When Bi$_2$OS$_2$ (Ibam) is calculated with r2SCAN+rVV10, the hole density of states mass is 1.0 m_e, the effective density of valence states at 300 K is 2.6e+19 per cm³ and the distance to the next valence band is 0.29 eV.
When C6H6CdN10O2S (P-1) is calculated with r2SCAN+rVV10, the hole density of states mass is 8.8 m_e, the effective density of valence states at 300 K is 6.6e+20 per cm³ and the distance to the next valence band is 0.01 eV.
We ran r2SCAN+rVV10 on NaInGeS3 (P21/m) and found that its hole density of states mass is 3.4 m_e, its effective density of valence states at 300 K is 1.5e+20 per cm³ and its distance to the next valence band is 0.79 eV.
When LiCuGeS3 (P21/m) is calculated with r2SCAN+rVV10, the hole density of states mass is 3.7 m_e, the effective density of valence states at 300 K is 1.8e+20 per cm³ and the distance to the next valence band is 0.13 eV.
We ran r2SCAN+rVV10 on CaHAsO4·H2O (Pbcn) and found that its hole density of states mass is 15 m_e, its effective density of valence states at 300 K is 1.5e+21 per cm³ and its distance to the next valence band is 0.00 eV.
When PbHSe (P2$_1$/c) is calculated with r2SCAN+rVV10, the hole density of states mass is 1.9 m_e, the effective density of valence states at 300 K is 6.5e+19 per cm³ and the distance to the next valence band is 0.27 eV.
We ran r2SCAN+rVV10 on Hf$_3$TeBr$_7$ (Cm) and found that its hole density of states mass is 8.7 m_e, its effective density of valence states at 300 K is 6.4e+20 per cm³ and its distance to the next valence band of its spin is 0.05 eV.
We ran r2SCAN+rVV10 on IrBrCl$_2$ (Cm) and found that its hole density of states mass is 4.3 m_e, its effective density of valence states at 300 K is 2.3e+20 per cm³ and its distance to the next valence band is 0.05 eV.
When silver chromium thiophosphate (AgCrP$_2$S$_6$) (P2/c) is calculated with r2SCAN+rVV10, the hole density of states mass is 2.6 m_e, the effective density of valence states at 300 K is 1e+20 per cm³ and the distance to the next valence band of its spin is 0.00 eV.
When Ti$_2$N$_2$BrCl (Pmm2) is calculated with r2SCAN+rVV10, the hole density of states mass is 1.2 m_e, the effective density of valence states at 300 K is 3.2e+19 per cm³ and the distance to the next valence band is 0.29 eV.
We ran r2SCAN+rVV10 on GdPSe$_2$S$_2$ (P$\bar{1}$) and found that its hole density of states mass is 3.1 m_e, its effective density of valence states at 300 K is 1.3e+20 per cm³ and its distance to the next valence band of its spin is 0.08 eV.
When AuGaTe$_2$ (P1) is calculated with r2SCAN+rVV10, the hole density of states mass is 1.0 m_e, the effective density of valence states at 300 K is 2.6e+19 per cm³ and the distance to the next valence band is 0.54 eV.
We ran r2SCAN+rVV10 on RhTeCl (C2/m) and found that its hole density of states mass is 2.8 m_e, its effective density of valence states at 300 K is 1.2e+20 per cm³ and its distance to the next valence band is 0.47 eV.